crystal, symmetry, functional, result
Ga2CoCr, "Fm-3m, #225", r2SCAN, cell volume V 208.2 Å³; number of formula units Z 4
ordered Zn0.25Hg0.75Te, "Amm2, #38", BEEF-vdW, cell volume V (16 atoms) 578.9 Å³
Sr2TeBr2, P-3m1, r2SCAN+D3(BJ), cell volume V (5 atoms) 175.4 Å³
K2AgTaS4, Fddd, r2SCAN+rVV10, cell volume V (Z = 8) 1728 Å³
CuSr2O2Br, "R-3m, #166", optB86b-vdW, "cell volume V (hexagonal axes, 18 atoms) 398.3 Å³; volume per atom 22.13 Å³"
cubic ZrPbO3, "Pm-3m, #221", r2SCAN+rVV10, cell volume V (5 atoms) 71.55 Å³
SnGeSi, Cm, PBEsol, cell volume V (Z = 8) 608.9 Å³; volume per atom 25.37 Å³
Sc2Se3O9, "P63/m, #176", r2SCAN+rVV10, cell volume V (Z = 2) 424.2 Å³
pyrite-type RuSe2, -, r2SCAN+rVV10, cell volume V (Z = 4) 210.7 Å³; volume per atom 17.56 Å³
MoSn2O6, "P42/mnm, #136", HSE06, cell volume V 212.6 Å³; number of formula units Z 2
In3AlAs2P2, Pmm2, r2SCAN+SOC, cell volume V 204.5 Å³; number of formula units Z 1
BiKP2O7, "P21/c, #14", r2SCAN, cell volume V (44 atoms) 682.0 Å³
HgTlCl3, "Pnma, #62", r2SCAN, cell volume V (20 atoms) 570.8 Å³; volume per atom 28.54 Å³
AlGaPt2Ta2, "R3m, #160", HSE06, "cell volume V (hexagonal axes, 18 atoms) 326.7 Å³"
orthorhombic PbCl2, -, PBEsol, cell volume V (12 atoms) 307.2 Å³
CoZnSeS, "I212121, #24", r2SCAN, cell volume V (16 atoms) 325.6 Å³